First-principles data

perovskite CaHfO3 by HSE06 hybrid DFT -> static dielectric constant 29
Bi2FeZr6 (P-62m, No. 189) by WC -> formation energy from the elements -0.4 eV atom⁻¹
Ag4AlY5 (P4/mmm, No. 123) by r2SCAN meta-GGA -> EFG V_zz (Al) -1.05 ×10²¹ V/m², asymmetry parameter of the electric field gradient at Al 0.00, absolute value of eQV_zz/h at the aluminum nucleus 3.71 MHz, highest pure quadrupole resonance frequency of aluminum 1.11 MHz
Hf2LaRh2 (I4/mmm, No. 139) by r2SCAN meta-GGA -> EFG V_zz (La) 4.48 ×10²¹ V/m², asymmetry parameter of the electric field gradient at La 0.00, absolute value of eQV_zz/h at the lanthanum nucleus 22.3 MHz, highest pure quadrupole resonance frequency of lanthanum 4.78 MHz, EFG V_zz (Hf) 23.0 ×10²¹ V/m², asymmetry parameter of the electric field gradient at Hf 0.00
Cu2As2O7 (C2/m) by r2SCAN meta-GGA -> conduction-band effective mass 4.80 m_0
CuAgZn5 (P4/mmm) by r2SCAN meta-GGA -> optical reflectivity R at 450 nm 66 %, optical reflectivity R at 550 nm 62 %, optical reflectivity R at 633 nm 81 %, optical reflectivity R at 650 nm 84 %
O2Zr3(0001) slab (R-3c, No. 167) by r2SCAN meta-GGA -> surface energy γ 1.8 J/m^2
B2Ba2O12Ta2Ti (R-3, No. 148) by r2SCANh -> V/N 13 Å³ per atom